Computed values

crystal & symmetry & case & method & remark & result \\
\hline
LaTaSi & P4/nmm & - & PET-OMAD-S (machine-learned potential) & without LO-TO splitting & highest Γ-point phonon frequency 317 cm-1 \\
MgTi$_{4}$Se$_{8}$ & C2/m & - & r²SCAN & - & zz component of the Mg electric-field-gradient tensor in its principal axis system -0.61 ×10²¹ V/m²; quadrupole asymmetry parameter for magnesium 0.13; unsigned quadrupole coupling constant (QCC) of Mg 2.94 MHz; highest pure quadrupole resonance frequency of magnesium 0.881 MHz \\
TaSiP & P4/nmm & - & r²SCAN & - & volume per atom 15.1 Å^3/atom \\
Hf$_{3}$C$_{2}$O & C2/m & He$_{\mathrm{i}}$ center & r²SCAN & in a cell of 24 atoms & single-atom helium binding energy in the host -2.87 eV; effective volume of one added helium atom 5.7 Å^3 \\
NaAuS$_{4}$O$_{14}$ & P2$_{1}$/c & - & r²SCAN & - & elastic tensor component C$_{11}$ 27.0 GPa; elastic tensor component C$_{12}$ 9.7 GPa; elastic tensor component C$_{13}$ 15.8 GPa; elastic tensor component C$_{22}$ 48.3 GPa; elastic tensor component C$_{23}$ 9.2 GPa; elastic tensor component C$_{33}$ 24.3 GPa \\
Nb2RhSi2 & C2/m & - & r²SCAN & - & unscreened intraband plasma energy 2.56 eV; lowest principal unscreened plasma frequency 2.38 eV; lowest-energy plasmon 20.57 eV; opaque-surface solar absorptance α$_{sol}$ 44 %; luminous transmittance of a 10 nm thick film 19 %; spectral width of the hyperbolic regime 0.00 eV \\
Pd$_{2}$GeSi & P2$_{1}$ & - & LAK & - & calculated energy gap 0.00 eV \\
MgNi$_{4}$P$_{3}$ & P4/mmm & - & r²SCAN & - & worst-axis resistivity scaling figure of merit ρ$_{0}$ × λ 14.8 ×10⁻¹⁶ Ω m² \\
pyrochlore Lu$_{2}$V$_{2}$O$_{7}$ & - & - & HSE & - & calculated energy gap 2.09 eV \\
Ni$_{2}$RhSe$_{6}$ & C2/m & - & r2SCAN+rVV10 & - & E$_{exf}$ per unit area 36.1 meV Å⁻²; exfoliation energy 134 meV/atom; E$_{exf}$ (unrelaxed layer) 43.6 meV Å⁻²; monolayer DOS at E$_{F}$ 0.32 per eV per atom; monolayer work function 5.51 eV \\
elpasolite Na$_{2}$LiAlH$_{6}$ & - & electrons in the conduction band & r2SCAN + SOC & - & maximum PF/τ at 300 K 25 ×10¹⁰ W/(m K² s); maximum PF/τ at 600 K 79 ×10¹⁰ W/(m K² s); maximum PF/τ at 900 K 130 ×10¹⁰ W/(m K² s) \\
Rb$_{2}$CaMgBi$_{2}$ & P-4m2 & - & GGA-PBEsol & - & frequency of the lowest Γ-point optical mode (negative values denote imaginary frequencies) 51.25 cm-1 \\
Zr4Ru3Ir & Pmmm & - & r²SCAN & - & unscreened intraband plasma energy 4.62 eV; lowest principal unscreened plasma frequency 4.25 eV; lowest-energy plasmon 11.67 eV; opaque-surface solar absorptance α$_{sol}$ 44 %; luminous transmittance of a 10 nm thick film 26 %; spectral width of the hyperbolic regime 0.00 eV \\
Mg$_{2}$SbSe & R-3m & - & r²SCAN & - & imaginary part of the interband dielectric function at 3 eV 2.5; imaginary part of the interband dielectric function at 5 eV 12 \\
moganite (silica) & - & self-trapped hole polaron & r²SCAN & - & energy gain of the trapped state over the delocalized state 0.71 eV; trap level above the valence band edge 1.99 eV; distortion energy E$_{dist}$ 1.28 eV; barrier height for site-to-site hopping 0.32 eV \\
C18H16Cl2 & P-1 & - & HSE & - & calculated E$_{g}$ (direct) 4.16 eV; calculated electronic band gap E$_{g}$ with SOC included 4.05 eV \\
P6/mmm ThNi2(10-10) on P42/nmc Zn3P2(100) & - & - & r2SCAN+rVV10 & - & d$_{min}$ (film–substrate) 2.13 Å; potential step due to the interface dipole -0.34 eV \\
TlTaF$_{6}$ & R-3 & Pb$_{\mathrm{Tl}}$ center, 1 in every 4 substituted & DFT-LDA & - & net spin magnetic moment per cell 0.975 Bohr magnetons; maximum spin magnetic moment on a single atom 0.192 Bohr magnetons \\
Cs$_{2}$Rb$_{2}$P$_{2}$O$_{7}$ & C2/m & - & r²SCAN & - & electron effective mass m$_{n}$* (density of states) 0.45 m_e; N$_{c}$ at 300 K 7.6e+18 cm^-3; energy separation to the next conduction band 0.87 eV; effective mass (holes) 7.3 m_e; m$_{dh}$* 8.6 m_e; N$_{v}$ at 300 K 6.3e+20 cm^-3 \\
Ca5YIn6 & Immm & - & r²SCAN & - & elastic tensor component C$_{44}$ 42.2 GPa; elastic tensor component C$_{55}$ 9.6 GPa; elastic tensor component C$_{66}$ 41.5 GPa \\
NbGe$_{6}$ & Cmcm & - & r²SCAN & - & net magnetic moment μ 0.00 μB/atom \\
YNb$_{2}$Fe$_{9}$ & R-3m & - & r²SCAN & - & ħω_p 2.60 eV; √⟨v_F²⟩ 2.49 ×10⁵ m/s; ρ·λ 19.8 ×10⁻¹⁶ Ω m²; lowest plasma frequency ω$_{p}$ 2.06 eV; ħω_p (max) 2.83 eV; ρλ product along the best axis 16.8 ×10⁻¹⁶ Ω m² \\
Ba$_{2}$SeS & R-3m & N$_{\mathrm{Se}}$ center, defect formation energy minimized over growth conditions & r2SCAN+rVV10 with HSE06 band edges & - & E$_{form}$ at the VBM (q = +1) 0.75 eV; E$_{form}$ at the VBM (q = 0) 1.61 eV; E$_{form}$ at the VBM (q = -1) 3.41 eV \\
Zr$_{3}$TaFe$_{4}$ & P4/mmm & - & r2SCAN + SOC & - & magnetocrystalline anisotropy constant 1.19 MJ/m³; MAE 0.23 meV per magnetic atom \\